Calculated properties

| Crystal | Space group | Functional | Formation energy [eV/atom] |
|---|---|---|---|
| K3BaC5N3 | Amm2, No. 38 | r2SCAN meta-GGA | -0.25 |
| KSnP | P63/mmc | DFT (PBEsol) | -0.09 |